First-principles data

| Formula | Symmetry | Case | Method | Result |
|---|---|---|---|---|
| tetragonal HgCd$_{2}$Te$_{3}$ | No. 115 | - | r²SCAN | lowest optical phonon at the zone centre (negative if imaginary) 20.03 cm⁻¹; mean lattice thermal conductivity at 300 K 1.233 W/(m K); lattice thermal conductivity across the c axis at 300 K 1.361 W/(m K); lattice thermal conductivity along the c axis at 300 K 0.978 W/(m K); mean lattice thermal conductivity at 300 K with a single isotope of each element 1.238 W/(m K) |
| tetragonal V$_{2}$HfN | No. 129 | - | HSE06 | lowest optical phonon at the zone centre (negative if imaginary) -131.5 cm⁻¹ |
| hexagonal NbLaSi$_{3}$ | No. 194 | - | PET-OMAD-S (machine-learned potential) | lowest optical phonon at the zone centre (negative if imaginary) 82.34 cm⁻¹ |
| hexagonal LuCsSe$_{2}$ | No. 194 | fixed CsLuS$_{2}$ cell | r²SCAN | lowest optical phonon at the zone centre (negative if imaginary) 38.79 cm⁻¹; mean electronic relative permittivity 5.579; long-wavelength refractive index (mean over directions) 2.362; birefringence (extraordinary less ordinary index) -0.144 |